First-principles data

According to PET-OMAD-S (machine-learned potential), SnSi7 (P-43m, No. 215) has a bulk modulus of 80 GPa. According to DFT-r2SCAN, CsAg2As (I4_1/amd, No. 141) has a bulk modulus of 27 GPa. At the PET-MAD-S 1.6 (machine-learned potential) level, Lu (P6_3/mmc, No. 194) shows a bulk modulus of 42 GPa. Measurements on it find a bulk modulus of 50 GPa. At the DFT-r2SCAN level, CeNiP (P6_3/mmc, No. 194) shows a bulk modulus of 110 GPa. According to EAM (force field), Ti3W3Al2 (R32, No. 155) has a bulk modulus of 180 GPa. According to DFT-PBEsol, NaYS2 (R-3m, No. 166) has a bulk modulus of 49 GPa. At the r2SCAN+rVV10 level, Cs2Be2O(P2O7) (C2/m, No. 12) shows a bulk modulus of 71 GPa. According to DFT-r2SCAN, HfV3N4 (P4/mmm, No. 123) has a bulk modulus of 288 GPa. According to DFT-PBEsol, beta-PdCu has a bulk modulus of 185 GPa. At the DFT-r2SCAN level, Re2FeCoB2 (Pmc21) (no spin) shows a bulk modulus of 377 GPa. At the r2SCAN+rVV10 level, RbCd4As3 (P4/mmm, No. 123) shows a bulk modulus of 33 GPa. According to PET-OMAD-S (machine-learned potential), LiPdIn2 (Fm-3m, No. 225) has a bulk modulus of 78 GPa.